Simulation summary

- Ca₃LuTi₄O₁₂ in Pm: r²SCAN+U energy above hull (E_hull) 2 meV/atom, density of states at the Fermi energy 0.16 per eV per atom, band value of the electronic specific heat coefficient 7.6 mJ/(mol K²), mass density 5.05 g/cm³